## tetragonal SrCu2SbAs (P4/nmm)
r2SCAN results
states at the Fermi level: 0.35 per eV per atom

## Sr3YFe2O9 (P-3m1)
r²SCAN+U results
states at the Fermi level: 0.14 per eV per atom